First-principles data

Calculations on NiAs-type TiS (evaluated at temperature T = 600 K) with r2SCAN meta-GGA yield a force from third-order IFCs as % of that from second-order IFCs at classical thermal displacements of 22, a Γ_4ph as a percentage of Γ_total for heat-carrying phonons of 10 and a Wigner coherence term as a percentage of total κ_L of 2. Calculations on CdSbS2Br (C2/m, No. 12) (evaluated at temperature T = 300 K) with r2SCAN+rVV10 yield a force from third-order IFCs as % of that from second-order IFCs at classical thermal displacements of 19, a Γ_4ph as a percentage of Γ_total for heat-carrying phonons of 14 and a Wigner coherence term as a percentage of total κ_L of 22. With r2SCAN meta-GGA, we obtain for YCuZnP2 (P3m1, No. 156) (evaluated at temperature T = 300 K) a force from third-order IFCs as % of that from second-order IFCs at classical thermal displacements of 20, a Γ_4ph as a percentage of Γ_total for heat-carrying phonons of 23 and a Wigner coherence term as a percentage of total κ_L of 2. Calculations on Hf2Se3S (Pmn21, No. 31) (evaluated at temperature T = 300 K) with r2SCAN+rVV10 yield a force from third-order IFCs as % of that from second-order IFCs at classical thermal displacements of 17, a Γ_4ph as a percentage of Γ_total for heat-carrying phonons of 7 and a Wigner coherence term as a percentage of total κ_L of 1.